Simulation summary

tetragonal Ag$_{4}$Au$_{4}$Ge [I4/mmm]; DFT-r2SCAN; electronic density of states at the Fermi level N(E$_{F}$): 0.26 per eV per atom